Computed values

Calculations on a Mg$_{\mathrm{i}}$ center in monoclinic HfO$_2$ in #14 with DD-RSH-CAM (remark: further charges may be stable) yield a zero-phonon line energy E$_{ZPL}$ for capture of a hole by the defect with charge +1 of 5.82 eV, a lattice relaxation energy for hole capture by the +1 charge state of 0.99 eV, a peak photon energy emitted if hole capture by the +1 charge state is radiative of 4.83 eV and an emission bandwidth at 300 K for hole capture by a center of charge +1 of 0.65 eV.
With r2SCAN with HSE06 band edges, we obtain for Fe on Zn's site in Zn2TaN3 in Cmc21 a zero-phonon line energy E$_{ZPL}$ for capture of a hole by the defect with charge 0 of 2.04 eV, a lattice relaxation energy for hole capture by the 0 charge state of 0.45 eV, an avg. phonon energy (h⁺ capture at q = 0) of 64 meV, a lower-bound Huang-Rhys factor for capture of a hole by the defect with charge 0 of 7.1 and a peak photon energy emitted if hole capture by the 0 charge state is radiative of 1.59 eV.